r²SCAN run on tetragonal Li₃PO₄ [I4̄2m] finished: density = 2.51 g/cm³, energy above competing phases = 19 meV/atom, cohesive energy = 5.00 eV/atom; vs observed: Li3PO4 (phase not stated): density 2.46 g/cm³ (crystal or theoretical maximum density)
r2SCAN+U run on triclinic LiNiO₂ [P1̄] finished: density = 4.91 g/cm³, energy above competing phases = 17 meV/atom; vs observed: LiNiO2 (layered, R-3m): density 4.8 g/cm³ (theoretical (crystallographic) density)
r²SCAN run on alpha-Li₇VN₄ finished: density = 2.37 g/cm³, energy above competing phases = 8 meV/atom, cohesive energy = 3.82 eV/atom; vs observed: Li7VN4 (fluorite superstructure, P-43n): density 2.33 g/cm³ (X-ray diffraction)
r²SCAN run on tetragonal SrLaNi₂O₄ [I4/mmm] finished: density = 6.58 g/cm³, energy above competing phases = 69 meV/atom, cohesive energy = 5.58 eV/atom, states at Fermi level = 0.10 per eV per atom
PBEsol run on tetragonal LiSc₂Tc [P4/mmm] finished: density = 4.14 g/cm³, states at Fermi level = 0.91 per eV per atom
PBE run on MnNi2Cu [P4/mmm] finished: density = 8.40 g/cm³, energy above competing phases = 37 meV/atom, cohesive energy = 4.29 eV/atom, states at Fermi level = 0.51 per eV per atom
PBE run on rhombohedral MnCo₃NiAl₃ [R3̄m] finished: density = 6.56 g/cm³, energy above competing phases = 13 meV/atom, cohesive energy = 4.73 eV/atom, states at Fermi level = 0.45 per eV per atom
r2SCAN+U run on rhombohedral BaCoF₆ [R3̄m] finished: density = 4.75 g/cm³, energy above competing phases = -88 meV/atom